First-principles data

With r²SCAN+rVV10, we obtain for monoclinic F2 H4 N2 Sn1 [C2/m] (remark: without LO-TO splitting) a highest zone-center phonon frequency of 3488 cm-1.

Calculations on tetragonal S1 Se1 Zn2 [P$\bar{4}$m2] with HSE06 yield a computed band gap of 2.76 eV.

With TASK, we obtain for hexagonal Cl3 Cs1 Nb1 [P6$_{3}$/mmc] a computed band gap of 0.00 eV.

With HSE06, we obtain for tetragonal I3 K2 Na1 [I4/mmm] a mean electron effective mass of 0.32 m_e.

Calculations on orthorhombic C1 Mn2 [Pnnm] with r²SCAN yield a shear modulus of 81 GPa.

With r²SCAN+rVV10, we obtain for monoclinic Ca6 Cu1 N1 [C2/m] a states at the Fermi level per eV per atom of its element (Ca 3d) of 0.52, a states at the Fermi level per eV per atom of its element (Cu 3d) of 0.024 and a states at the Fermi level per eV per atom of its element (N 2p) of 0.16.

Calculations on La4Pt2Ga5 [P2/m] with r²SCAN yield a states at Fermi level with spin-orbit coupling of 0.67 per eV per atom.

With r²SCAN, we obtain for hexagonal Ge3 Mn2 Sc3 [P6$_{3}$/mcm] a net magnetic moment of 0.00 μB/atom.

Calculations on monoclinic Cu1 La4 O7 [C2/m] (T = 600 K) with r²SCAN yield a frequency below which heat is carried (50%) of 54 cm-1 and a frequency below which heat is carried (90%) of 236 cm-1.

Calculations on hexagonal Ga1 In1 Se2 [P6$_{3}$mc] with r²SCAN yield a computed Kane energy of the transition across the least direct gap of 2.91 eV.

With r²SCAN, we obtain for Y2NiCu3Ge4 [P-4m2] (remark: metallic, and in good metals electrons carry most of the heat) a bulk over shear modulus of 3.29, a longitudinal sound speed of 4.69 km/s, a transverse sound speed of 2.18 km/s, a mean sound speed of 2.46 km/s, a Debye temperature of 287 K and a minimum lattice thermal conductivity of 0.78 W/(m K).

Calculations on monoclinic Cs4 F19 H2 Hf3 Na1 [P2$_{1}$/m] with r²SCAN yield a nearest neighbours (H–F) of 0.98 Å, a nearest neighbours (Hf–F) of 1.99 Å, a nearest neighbours (Na–F) of 2.17 Å and a nearest neighbours (Cs–F) of 2.89 Å.

With r²SCAN+rVV10, we obtain for monoclinic C$_{13}$H$_{13}$FO$_{4}$ [P2$_{1}$] a nearest neighbours (C–H) of 1.08 Å, a nearest neighbours (C–C) of 1.39 Å, a nearest neighbours (C–F) of 1.40 Å and a nearest neighbours (C–O) of 1.41 Å.

With r²SCAN, we obtain for Hf2ZnP [P21/m] a colour CIELAB (L*) of 74, a colour CIELAB (a*) of 1, a colour CIELAB (b*) of 3 and a colour CIELAB (C*) of 3.

With r²SCAN+rVV10, we obtain for tetragonal As1 Ba1 Bi1 Ni1 [P4/nmm] a width of hyperbolic range of 1.52 eV and a mean interband ε2 from 800 to 2500 nm of 12.

With r²SCAN, we obtain for Ra2LuSbO6 [Fm-3m] a mean Bader charge (Ra) of 1.61 e, a mean Bader charge (Lu) of 2.20 e, a mean Bader charge (Sb) of 3.01 e and a mean Bader charge (O) of -1.41 e.

Calculations on monoclinic F1 Mn1 O4 P1 [P2$_{1}$/c] with r²SCAN+U yield a formation energy of -2.24 eV/atom.

Calculations on orthorhombic Ga1 S5 Sr2 Y1 [Cmc2$_{1}$] (T = 300 K) with r²SCAN yield a frequency below which heat is carried (50%) of 48 cm-1 and a frequency below which heat is carried (90%) of 131 cm-1.

With r²SCAN+rVV10, we obtain for monoclinic Bi5 La1 S8 [Pm] a net magnetic moment of 0.00 μB/atom.

Calculations on NiAs-type PtBi [P63/mmc] with r²SCAN+rVV10, from the Fermi surface yield a mean plasma frequency of 7.27 eV.

Calculations on monoclinic Pt2 Sb1 [C2/m] with r²SCAN yield a unscreened plasma energy of free electrons of 5.52 eV, a least unscreened plasma energy over polarisations of 3.94 eV, a plasmonic quality −ε1/ε2 at 633 nm of 0.34, a sunlight absorbed by an opaque piece of 34 %, a daylight through a 10 nm film of 22 % and a width of hyperbolic range of 0.00 eV.

Calculations on orthorhombic Ag4 Al1 Au1 [Cmmm] with r²SCAN yield a nearest neighbours (Au–Al) of 2.81 Å and a nearest neighbours (Ag–Ag) of 2.82 Å.

With r²SCAN, we obtain for orthorhombic Be1 Gd2 Ir2 [Immm] a field gradient Vzz (Gd) of -14.0 ×10²¹ V/m², a field gradient's asymmetry (Gd) of 0.46, a quadrupole coupling size (Gd) of 429 MHz, a highest NQR line (Gd) of 222 MHz, a field gradient Vzz (Be) of 0.75 ×10²¹ V/m² and a field gradient's asymmetry (Be) of 0.42.

Calculations on tetragonal La5 P1 Se4 [I4/mmm] with r²SCAN+rVV10 yield a states at the Fermi level per eV per atom of its element (La 5d) of 0.77, a states at the Fermi level per eV per atom of its element (La 4f) of 0.17, a states at the Fermi level per eV per atom of its element (P 3p) of 0.073 and a states at the Fermi level per eV per atom of its element (Se 4p) of 0.065.

Calculations on monoclinic In2 La8 Rh1 [C2/m] with r²SCAN yield a bulk modulus of 42 GPa.

With r²SCAN, we obtain for orthorhombic Mg5 Mo1 Rh6 [Immm] a bulk modulus of 143 GPa.

Calculations on tetragonal C1 Co1 Sc1 [P4$_{2}$/mmc] with r²SCAN (remark: metallic, and in good metals electrons carry most of the heat) yield a bulk over shear modulus of 2.05, a longitudinal sound speed of 7.13 km/s, a transverse sound speed of 3.88 km/s, a mean sound speed of 4.33 km/s, a Debye temperature of 548 K and a minimum lattice thermal conductivity of 1.5 W/(m K).

With r²SCAN, we obtain for monoclinic Bi5 O2 S5 [C2/m] a shear modulus of 17.3 GPa, a Young's modulus of 46.0 GPa, a Poisson ratio of 0.33, a density of 7.45 g/cm³, a hydrostatic bulk modulus of 42.9 GPa and a universal anisotropy index of 2.9.

Calculations on cubic La6 Ni1 Sn2 [Fm$\bar{3}$m] with r²SCAN yield a formation energy of -0.51 eV/atom.

Calculations on LiSm2OsO6 [P21/c] with r²SCAN yield a mean Bader charge (Li) of 0.90 e, a mean Bader charge (Sm) of 2.21 e, a mean Bader charge (Os) of 2.25 e and a mean Bader charge (O) of -1.26 e.

Calculations on triclinic F10 Nb1 Sb1 [P$\bar{1}$] with r²SCAN and r²SCAN+rVV10 yield a static dielectric constant of 5.5.

With r²SCAN+U, we obtain for rhombohedral Cr1 F6 Pd1 [R$\bar{3}$] an elastic constant (C15) of 6.8 GPa.